Simulation summary

DFT (r2SCAN) predicts that the Y-Hf-Pt compound Y$_2$HfPt$_2$ (P4/mbm) has an interband ε2 (0.5 eV) of 52, an interband ε2 (0.75 eV) of 31, an interband ε2 (1 eV) of 34, an interband ε2 (1.25 eV) of 31, an interband ε2 (1.5 eV) of 22 and an interband ε2 (2 eV) of 21.
r2SCAN+rVV10 shifted to the HSE06 gap gives C$_8$H$_{32}$Mg$_2$N$_2$O$_{24}$ (P$\bar{1}$) a refractive index at 589 nm (at 22° from c) of 1.51, a refractive index at 589 nm (at 39° from b) of 1.61 and a refractive index at 589 nm (at 51° from b) of 1.63.
r2SCAN+rVV10 predicts that Ba$_6$SnTe$_3$I$_2$ (C2/m) has a nearest neighbours (Ba–Sn) of 3.43 Å, a nearest neighbours (Ba–Te) of 3.45 Å and a nearest neighbours (Ba–I) of 3.62 Å.
r2SCAN+U gives BaYCuCoO$_5$ (P4/nmm) a mean Bader basin volume (Ba) of 21.7 Å³, a mean Bader basin volume (Y) of 11.9 Å³, a mean Bader basin volume (Cu) of 9.9 Å³, a mean Bader basin volume (Co) of 8.4 Å³ and a mean Bader basin volume (O) of 12.3 Å³.
DFT (r2SCAN) predicts that Y4GeSiS2 (I-4m2) has a bulk modulus of 79 GPa.
rVV10 gives Ti$_2$PtNiCu$_2$Al$_2$ (P$\bar{4}$m2) a density of states within about 0.2 eV of the Fermi level of 0.494 states/eV per atom.
MACE-MPA-0+D3(BJ) (machine-learned potential) predicts that In2Ga5P7 (R3m) has a lowest optical phonon at the zone centre (negative if imaginary) of 35.26 cm⁻¹.
DFT (r2SCAN) predicts that the Sc-Ru-Rh-Ga compound ScRuRhGa (Pmmm) has a nearest neighbours (Ru–Ga) of 2.67 Å and a nearest neighbours (Sc–Rh) of 2.67 Å.